According to hybrid DFT (HSE06), Ra2NiNpO6 [Fm-3m] has a computed bandgap of 3.42 eV. According to DFT (r2SCAN), Li₃AuS₂ [Ibam, no. 72] has a one-dimensional r.m.s. amplitude of vibration of lithium atoms at 298 K of 0.140 angstrom, a one-dimensional r.m.s. amplitude of vibration of gold atoms at 298 K of 0.116 angstrom and a one-dimensional r.m.s. amplitude of vibration of sulfur atoms at 298 K of 0.107 angstrom. According to DFT (r2SCAN), FeCo₅ [Cmmm, no. 65] has a ρ of 8.86 g cm⁻³, a cohesive energy E_c of 4.71 eV atom⁻¹ and a DOS at the Fermi level of 0.56 per eV per atom. At the DFT (r2SCAN) level, KP₄N₇ [Pnma, no. 62] (at 600 K) shows a lattice thermal conductivity κ_L in the a direction of 4.8 W m⁻¹ K⁻¹, a lattice thermal conductivity along the b axis of 4.8 W m⁻¹ K⁻¹ and a κ_L along c of 5.4 W m⁻¹ K⁻¹. At the DFT (r2SCAN) level, Tl₂Cu₂ZrSe₄ [C2/m, no. 12] (+0.5% biaxial strain in the (001) plane) shows a V/N of 23.8 Å³ per atom. At the DFT (LDA) level, NbMoCu₆ [P4/mmm, no. 123] (on the lattice of NbMoAl6) shows a net magnetic moment μ of 0.14 Bohr magnetons per atom. According to r2SCAN+rVV10, Be4Te3Se [I-42m] has a bulk modulus B of 65 GPa. At the r2SCAN+rVV10 level, C₁₆H₁₇N₅O₂ [Cc, no. 9] shows a shortest H–N bond length of 1.02 angstrom, a shortest C–H bond length of 1.08 angstrom, a shortest C–O bond length of 1.22 angstrom, a shortest C–N bond length of 1.32 angstrom and a N–N nearest-neighbor distance of 1.37 angstrom. At the DFT (r2SCAN) level, Ti₈MnSi₂ [Immm, no. 71] shows a net magnetic moment μ of 0.00 Bohr magnetons per atom. At the DFT (r2SCAN) level, BaSr₂Ca₆ [P6̄m2, no. 187] shows a Ca–Ca nearest-neighbor distance of 3.72 angstrom, a Ba–Ba nearest-neighbor distance of 4.07 angstrom and a Sr–Sr nearest-neighbor distance of 4.07 angstrom. At the DFT (r2SCAN) level, Sc₄Mg [I4/mmm, no. 139] shows an average volume of scandium atoms by Bader partitioning of 21.9 Å³ and an average volume of magnesium atoms by Bader partitioning of 28.0 Å³. At the r2SCAN+rVV10 level, Ba₂PaBr₈ [C2/m, no. 12] shows an electron effective mass along c of 2.1 m0 and an electron effective mass along b of 19 m0.